Calculated properties

[HSE06] PbCdCs2O4 (space group No. 2) (remark: doubtful: it includes the strain energy of another functional's geometry): relative energy E_rel (reference: P2/m ordering) = -4.739 meV per atom
[r2SCAN] Ag3Rb2KO6 (space group No. 12), 33% unlike-species pairs, C2/m ordering: relative energy E_rel (reference: P2/m ordering) = 0.576 meV per atom
[r2SCAN-L] TiHfMg2N4 (space group No. 2), atomic ordering with P-1 symmetry (remark: doubtful: it includes the strain energy of another functional's geometry): relative energy E_rel (reference: P2/m ordering) = -3.775 meV per atom